compound & symmetry & method & result \\
\hline
Zn11SnTe8Se4 & P1 & HSE06 & theoretical minimum vertical gap between the valence and conduction bands 2.19 eV \\
Fr2NaAsF6 & Fm-3m & HSE06 & theoretical minimum vertical gap between the valence and conduction bands 6.05 eV; theoretical energy gap including spin-orbit interaction 5.90 eV; theoretical minimum direct band gap with spin-orbit coupling 6.03 eV \\